Formula & Space group & Functional & Result \\
\hline
Ca2 Ir1 & I4/mcm, no. 140 & r2SCAN meta-GGA & bare intraband plasma frequency ħω_p 4.19 eV; minimum unscreened plasma energy over polarizations 3.46 eV; lowest plasmon frequency 8.90 eV; total solar absorptance of an opaque surface 48 %; VLT (10 nm film) 40 %; width of the hyperbolic frequency range 0.00 eV \\
Ir1 Nb2 Ti3 & Cmmm, no. 65 & r2SCAN meta-GGA & Ti 3d orbital occupancy per atom 2.8; E$_F$-referenced center of mass of the occupied Ti 3d partial DOS -1.63 eV; Nb 4d orbital occupancy per atom 4.5; E$_F$-referenced center of mass of the occupied Nb 4d partial DOS -1.58 eV; Ir 5d orbital occupancy per atom 7.9; E$_F$-referenced center of mass of the occupied Ir 5d partial DOS -3.42 eV \\